PBEsol with spin–orbit coupling gives TiTaC$_{2}$ in R$\bar{3}$m, rhombohedral a superconducting gap Δ of 0.32 meV, a relative variation of the superconducting energy gap Δ of 36 %, a London magnetic penetration depth of 39 nm, a ξ of 320 nm, an electronic specific heat coefficient γ including electron-phonon enhancement of 4.1 mJ/(K² mol of formula units) and a density of states at the Fermi level for both spins of 0.30 per eV per atom.
r²SCAN predicts that Al5Si in Cmmm has a superconducting gap Δ of 0.66 meV, a relative variation of the superconducting energy gap Δ of 47 %, a London magnetic penetration depth of 23 nm, a ξ of 270 nm, an electronic specific heat coefficient γ including electron-phonon enhancement of 8.7 mJ/(K² mol of formula units) and a density of states at the Fermi level for both spins of 0.38 per eV per atom.
r²SCAN predicts that BaPdGe$_{3}$ in I4mm, tetragonal has a superconducting gap Δ of 0.12 meV, a London magnetic penetration depth of 48 nm, a ξ of 960 nm, an electronic specific heat coefficient γ including electron-phonon enhancement of 5.8 mJ/(K² mol of formula units), a density of states at the Fermi level for both spins of 0.34 per eV per atom and a plasma frequency ω$_{p}$ of 5.0 eV.
r²SCAN predicts that Ti$_{7}$TaN$_{8}$ in Fm$\bar{3}$m, cubic has a superconducting gap Δ of 2.7 meV, a relative variation of the superconducting energy gap Δ of 36 %, a London magnetic penetration depth of 35 nm, a ξ of 29 nm, an electronic specific heat coefficient γ including electron-phonon enhancement of 30 mJ/(K² mol of formula units) and a density of states at the Fermi level for both spins of 0.41 per eV per atom.
r²SCAN predicts that CuAl2-type Ta$_{2}$Ni has a superconducting gap Δ of 0.25 meV, a relative variation of the superconducting energy gap Δ of 48 %, a London magnetic penetration depth of 62 nm, a ξ of 180 nm, an electronic specific heat coefficient γ including electron-phonon enhancement of 9.1 mJ/(K² mol of formula units) and a density of states at the Fermi level for both spins of 0.83 per eV per atom.
r²SCAN gives TaNb$_{2}$Sn in P4$_{2}$/mmc, tetragonal a superconducting gap Δ of 2.6 meV, a relative variation of the superconducting energy gap Δ of 38 %, a London magnetic penetration depth of 85 nm, a ξ of 9.4 nm, an electronic specific heat coefficient γ including electron-phonon enhancement of 26 mJ/(K² mol of formula units) and a density of states at the Fermi level for both spins of 1.14 per eV per atom.
r²SCAN gives Ir$_{2}$NbAl in P4/mmm, tetragonal a superconducting gap Δ of 0.24 meV, a relative variation of the superconducting energy gap Δ of 170 %, a London magnetic penetration depth of 36 nm, a ξ of 440 nm, an electronic specific heat coefficient γ including electron-phonon enhancement of 6.1 mJ/(K² mol of formula units) and a density of states at the Fermi level for both spins of 0.42 per eV per atom.